First-principles data

DFT (r2SCAN) gives U3CS (Cmcm) a magnetic moment of 0.00 μB per formula unit.
hybrid DFT (HSE06) predicts that Y3TiO (yttrium titanium oxide) (Pm-3m) (remark: doubtful; another spin order may be lower) has a total spin moment per formula unit of 3.09 μB.
DFT (r2SCAN) gives Fe14GaSi (P4/mmm) a magnetic moment of 36.91 μB per formula unit.
r²SCAN+rVV10 gives Ca3Bi2O (calcium bismuth oxide) (Pbam) a magnetic moment per formula unit of 0.00 μB.
DFT (r2SCAN) predicts that Na3Gd2(BO3)3 (Amm2) has a total magnetic moment of 0.00 μB/formula unit.
DFT (PBE) predicts that low-temperature 2H-barium manganese trioxide (remark: other calculations of this phase find no net moment) has a magnetic moment per formula unit of 3.0 μB.
DFT (r2SCAN) gives KPO2F2 (potassium difluorophosphate) (Pnma) a magnetic moment per formula unit of 0.00 μB.
r²SCAN+rVV10 predicts that Mg2In2SeS4 (P-3m1) has a net magnetic moment of 0.00 μB per formula unit.
DFT-LDA predicts that FeCo2Ni intermetallic (P4/mmm) has a magnetic moment of 6.17 μB/formula unit.
HSEsol gives Sr8Ca15VSb16 (Cm) a net moment of 3.00 μB per formula unit.
DFT (r2SCAN) predicts that Mn2 O7 Si2 Sr1 (Cmcm) has a magnetic moment per formula unit of 0.00 μB.
DFT (r2SCAN) predicts that Cs2SrCdBr6 (cesium strontium cadmium bromide) (P-3m1) has a net magnetic moment per formula unit of 0.00 μB.
DFT (r2SCAN) gives Zr3Mo2CrN6 (P3m1) (remark: not the ground state) a magnetic moment of 2.37 μB/formula unit.
DFT (PBEsol) gives Co2NiSn (P4/mmm) (remark: doubtful: it relaxed to a cell whose proportions differ from the given one's by over 8%; another spin order may be lower) a magnetic moment of 2.14 μB/formula unit.
WC predicts that MnFeNi6 intermetallic (P4/mmm) has a total spin moment per formula unit of 9.73 μB.
DFT (r2SCAN) gives SrCoPdP2 (strontium cobalt palladium phosphide) (Cmme) a magnetic moment of 1.38 μB per formula unit.
r²SCAN+rVV10 gives LaBiSnS5 (lanthanum bismuth tin sulfide) (P2_1/m) a magnetic moment per formula unit of 0.00 μB.
DFT (PBE) gives ZrCo2H4 (I41/a) (remark: another spin order may be lower) a net magnetic moment of 2.39 μB/formula unit.
DFT-LDA predicts that Fe3As (iron arsenide) (Pm-3n) has a net magnetic moment per formula unit of 6.67 μB.
PBE+U predicts that NaMnWO4 (sodium manganese tungsten oxide) (P4_122) (remark: another spin order may be lower) has a total magnetic moment of 4.00 μB/formula unit.
DFT (r2SCAN) predicts that YGa3 intermetallic (P6_3/mmc) has a total magnetic moment of 0.00 μB per formula unit.
r²SCAN+U predicts that KSrWMoO6 (F-43m) has a magnetic moment of 0.00 μB/formula unit.
DFT (r2SCAN) predicts that Co3Ni (Pm-3m) has a magnetic moment of 6.27 μB per formula unit.
DFT (r2SCAN) gives KNaTa2O6 (R3) a magnetic moment of 0.00 μB/formula unit.
DFT (r2SCAN) gives Zr2MnGa3 (P63/mmc) a total spin moment of 0.00 μB/formula unit.
DFT (PBEsol) predicts that Ge1 N1 Y3 (P4/mbm) (remark: the magnetic order is undecided) has a net magnetic moment of 0.5 μB/formula unit.
DFT (PBEsol) gives CrAg3Te4 (P-43m) (remark: another spin order may be lower) a magnetic moment of 1.14 μB per formula unit.
hybrid DFT (HSE06) gives PbHg2O4 (lead mercury oxide) (C2/m) a magnetic moment of 0.00 μB/formula unit.
DFT (r2SCAN) gives AgO (I41/a) a net magnetic moment of 0.00 μB/formula unit.
hybrid DFT (HSE06) predicts that In26RuN27 (indium ruthenium nitride) (F-43m) has a total spin moment of 0.00 μB per formula unit.
DFT (r2SCAN) predicts that CrSi23O48 (P1) (remark: the magnetic order is undecided) has a magnetic moment per formula unit of 2.00 μB.
DFT (PBEsol) predicts that Li4PdPt intermetallic (P6/mmm) has a net moment per formula unit of 0.00 μB.